Simulation summary

* dimolybdenum nitride (Mo₂N) [Pbcn, No. 60]: r2SCAN Mo–N nearest-neighbor distance 2.05 Å
* Na3PrY2Te6 [C2/m]: r2SCAN+rVV10 Y–Te nearest-neighbor distance 3.09 Å, Na–Te nearest-neighbor distance 3.17 Å, Pr–Te nearest-neighbor distance 3.18 Å
* BaSrLaBiO₆ [Pc, No. 7]: r2SCAN Bi–O nearest-neighbor distance 2.10 Å, La–O nearest-neighbor distance 2.40 Å, Sr–O nearest-neighbor distance 2.42 Å, Ba–O nearest-neighbor distance 2.61 Å
* La₂Mg₅Zn₁₂ [R-3m, No. 166]: r2SCAN first-neighbor distance r(Zn–Zn) 2.61 Å, Mg–Zn nearest-neighbor distance 2.69 Å, first-neighbor distance r(Mg–Mg) 2.75 Å, La–Zn nearest-neighbor distance 3.25 Å